First-principles data

According to PBEsol, PdPtRb4C4 (P-3m1, no. 164) (-1.5% biaxial strain parallel to (0001)) has a frequency of the lowest Γ-point optical mode (negative values denote imaginary frequencies) of 38.89 cm⁻¹. According to PBEsol, TiTaC (P3m1, no. 156) has a frequency of the lowest Γ-point optical mode (negative values denote imaginary frequencies) of 168.9 cm⁻¹. According to r²SCAN, OsCrK2O6 (Fm-3m, no. 225) has a magnetic moment per atom of 0.2 μB/atom. According to PBE+D3(BJ), Al2BP3 (C2221, no. 20) (chemically ordered, C2221) has a computed band gap E_g of 1.0 eV. At the r²SCAN level, PbCuY (P63mc, no. 186) shows a theoretical density of 8.89 g/cm3, a formation energy ΔE_cp relative to the most competing phases of 21 meV per atom, a cohesive energy of 4.12 eV/atom and a total density of states (TDOS) at E_F of 0.12 per eV per atom. According to PET-OMAD-S (machine-learned potential), CuMgPdSn (F-43m) has a bulk modulus B_0 of 105 GPa. According to r²SCAN, GaFe2CrGe2 (Cmmm, no. 65) has a formation energy ΔE_cp relative to the most competing phases of 72 meV per atom and a total density of states (TDOS) at E_F of 0.46 per eV per atom. According to isotropic Eliashberg theory in PBEsol, Pd2BaP2 (P4/mmm, no. 123) has an isotropic Eliashberg T_c of 0.1 K.